Calculated properties

## Tl₂Mg₃Cl₈ (space group C2/m, #12)
r2SCAN+rVV10 results
nearest neighbours (Mg–Cl): 2.47 Å
nearest neighbours (Tl–Cl): 3.07 Å

## CaScZn₄ (space group F-43m, #216), silver replacing zinc (Ag_Zn), 1 in 16
HSE12s results
density of states within about 0.4 eV of the Fermi level: 0.449 states/eV per atom

## Sc₂Rh₃Ir₃ (space group Pmmm, #47)
r2SCAN results
interband ε2 (0.5 eV): 39
interband ε2 (0.75 eV): 46
interband ε2 (1 eV): 79
interband ε2 (1.25 eV): 71
interband ε2 (1.5 eV): 52
interband ε2 (2 eV): 27

## iridium(111) [Fm-3m]/aluminum fluoride (0001) [R-3c]
r2SCAN+rVV10 results
remark: this method failed a lab check: work of separation
work of separation: 0.70 J/m²

## CsTlPdCl₄ (space group Pmmm, #47)
r2SCAN+rVV10 results
field gradient Vzz (Cl): 17.0 ×10²¹ V/m²
field gradient's asymmetry (Cl): 0.15
quadrupole coupling size (Cl): 33.7 MHz
highest NQR line (Cl): 16.9 MHz

## BaPd6Al12 (space group R-3m)
r2SCAN results
mean Bader charge (Ba): 1.16 e
mean Bader charge (Pd): -2.91 e
mean Bader charge (Al): 1.36 e

## YSiF7 (space group P21), at 600 K
r2SCAN results
frequency below which heat is carried (50%): 79 cm-1
frequency below which heat is carried (90%): 527 cm-1

## Cu₃SF₂ (space group Imm2, #44)
r2SCAN results
states at the Fermi level per eV per atom of its element (Cu 3d): 0.38
states at the Fermi level per eV per atom of its element (S 3p): 0.50
states at the Fermi level per eV per atom of its element (F 2p): 0.086

## Hf5Fe4Ru (space group P4/mmm)
r2SCAN results
resistivity times mean free path along worst axis: 48.0 ×10⁻¹⁶ Ω m²

## Na₂BrF₈ (space group C2/m, #12)
r2SCAN results
formation energy: -1.60 eV/atom

## V₂OF₅ (space group C2, #5)
r2SCAN+U results
hole mass (at 9° from [101]): 8.1 m_e
hole mass (along b): 8.7 m_e
hole mass (at 6° from [10−1]): 34 m_e

## ordered Sn₀.₈₇₅Ge₀.₁₂₅O₂ (space group Immm, #71)
r2SCAN + SOC results
undoped Seebeck coefficient (900 K): -822 μV/K

## Zr2SiAs3 (space group P-4m2)
r2SCAN results
permittivity at 633 nm (ε1): 9.4
permittivity at 633 nm (ε2): 19

## CsGeSbI6 (space group P312), at 2 GPa
PBEsol results
remark: without LO-TO splitting
highest zone-center phonon frequency: 174 cm-1

## Pt₅SnSi (space group P4/mmm, #123)
HSE06 results
calculated band gap with spin-orbit coupling: 0.00 eV

## B₃Al₄As₆Bi (space group Imm2, #44)
PET-OMAD-S (machine-learned potential) results
remark: without LO-TO splitting
highest zone-center phonon frequency: 595 cm-1

## Ta₅V₁₆S₄₀ (space group Pm, #6)
r2SCAN results
volume: 19.0 Å³/atom

## RuAsTe (space group P2₁/c, #14)
ensemble Monte Carlo (on r2SCAN's valleys corrected by HSE06) results
drift velocity of electrons at 100 kV/cm: 0.60 10⁷ cm/s

## VMo₂NiP₄ (space group P-3m1, #164)
r2SCAN results
mean Bader basin volume (V): 9.6 Å³
mean Bader basin volume (Mo): 13.6 Å³
mean Bader basin volume (Ni): 9.7 Å³
mean Bader basin volume (P): 15.9 Å³

## Heusler Fe₂TiSi, silicon vacancy (V_Si), in the growth that favours it most
r2SCAN with HSE06 band edges results
remark: further charges may be stable
formation energy with Fermi level in mid gap: 3.62 eV

## SrNb₂Se₆ (space group C2/m, #12)
PBEsol results
lowest optical phonon at the zone centre (negative if imaginary): 27.27 cm⁻¹

## Ba2SrMg (space group F-43m)
rMS-RPBEl results
remark: doubtful
density of states within about 0.2 eV of the Fermi level: 1.046 states/eV per atom
mean Fermi velocity: 2.776 10⁵ m/s

## ordered Mg₀.₅Zn₀.₅Lu (space group Fm-3m, #225)
MACE-MPA-0 (machine-learned potential) results
remark: without LO-TO splitting
highest zone-center phonon frequency: 194 cm-1

## Cs₃Ag₃Ta₂S₈ (space group C2, #5)
r2SCAN+rVV10 results
nearest neighbours (Ta–S): 2.26 Å
nearest neighbours (Ag–S): 2.52 Å
nearest neighbours (Cs–S): 3.46 Å